Formula; Space group; System; Method; Remark; Formation enthalpy [eV]
trigonal Zr8Ge2C3N3; P-3m1; Va_C^{0} defect (site 2 of 2), 48-atom supercell, referenced to the pure elements; HSE; doubtful: it includes the strain energy of another functional's geometry; 2.47
K2NiF4-type dicalcium germanate; -; Va_O^{0} defect, 4c site (0, 0.5, 0), under O-rich conditions; r²SCAN; -; 4.98
tetragonal Cd3SnTe4; I-42m; Va_Sn^{0} defect, 32-atom supercell, referenced to the pure elements; vdW-DF2; doubtful; 0.78
orthorhombic Ba3HfF10; Cmcm; Va_F^{0} defect, Wyckoff position 8f (0, 0.4, 0.04), in the F-rich limit; r²SCAN; -; 6.42
orthorhombic ZrTiGeSi3; C2221; Va_Zr^{0} defect, 36-atom supercell, referenced to the pure elements; LDA; doubtful: it includes the strain energy of another functional's geometry; 4.31
Ti2MoAu; P4/mmm; neutral Mo-on-Ti antisite, 32-atom cell, from the pure elements; PET-OMat-S (machine-learned potential); -; 0.94
tetragonal HoCuSb2; P4/nmm; Va_Ho^{0} defect, Ho-rich conditions; r²SCAN; -; 3.74
cubic Ir7Zn; Fm-3m; Va_Ir^{0} defect (next to 12 Ir), Zn-rich environment, 32 atoms per supercell; HSE; doubtful: it includes the strain energy of another functional's geometry; 3.61
rhombohedral Sc4IrPt2Zn; R-3m; Va_Zn^{0} defect, 32-atom supercell, referenced to the pure elements; GGA-PBEsol; -; 0.55
tetragonal AgCd2AlSe4; I-42m; Va_Se^{0} defect, Se-rich conditions; r2SCAN+rVV10; -; 2.85
tetragonal TiRu5Al4; P4/mmm; Va_Al^{0} defect (site 2 of 2), 40-atom supercell, referenced to the pure elements; r2SCAN+SOC; doubtful: it includes the strain energy of another functional's geometry; 4.74
monoclinic Ni6AuZn5; P2/m; Va_Zn^{0} defect (next to 2 Au, 8 Ni and 2 Zn), 24-atom supercell, referenced to the pure elements; GGA-PBEsol; -; 2.26
monoclinic Mg3YCu8; Cm; Mg_Cu^{0} defect (site 4 of 4), 36-atom supercell, referenced to the pure elements; HSE; doubtful: it includes the strain energy of another functional's geometry; 0.55
rhombohedral Mg2Ni3Si; R-3m; Si_Ni^{0} defect, 24-atom supercell, referenced to the pure elements; OFR2; doubtful: it includes the strain energy of another functional's geometry; 0.54
Ba4NiO6; R-3c; neutral O vacancy, O-rich; r2SCAN+rVV10; -; 2.71
cubic CaCu7O12; Im-3; N_i^{0} defect, 40-atom supercell, referenced to the pure elements; r²SCAN; -; 2.22
cubic ScHfRhZn; F-43m; Va_Rh^{0} defect, 32-atom supercell, referenced to the pure elements; r²SCAN; -; 3.02
tetragonal SrScSb; I4/mmm; Sb_Sc^{0} defect, 30-atom supercell, referenced to the pure elements; HSE; doubtful: it includes the strain energy of another functional's geometry; -0.67
cubic Y8N7; Fm-3m; Va_N^{0} defect, N-rich conditions; r²SCAN; -; 4.13
Fe8Co; I4/mmm; neutral Fe vacancy (next to 2 Co and 6 Fe), 27-atom cell, Fe-rich; GGA-PBEsol; -; 2.42
hexagonal LuTa7O19; P-6c2; Va_O^{0} defect, Wyckoff position 4h (1/3, 2/3, 0.17), O-rich limit; r²SCAN; -; 4.66
PtSe; P42/m; neutral Pt vacancy (site 1 of 3), 32-atom cell, Pt-rich; GGA-PBEsol; -; 1.56
monoclinic LaZnHfAs3; P21/m; Zn_As^{0} defect (next to 1 Hf, 2 La and 3 Zn), 24-atom supercell, referenced to the pure elements; HSE; doubtful: it includes the strain energy of another functional's geometry; 2.52
monoclinic TiWAl6; C2/m; N_i^{0} defect, 24-atom supercell, referenced to the pure elements; rev-vdW-DF2; doubtful: it includes the strain energy of another functional's geometry; -0.06